Crystal & Space group & Theory & Cell volume V (Z = 2) [Å³] \\
\hline
NaFeP (sodium iron phosphide) & P4/nmm & r2SCAN & 94.58 \\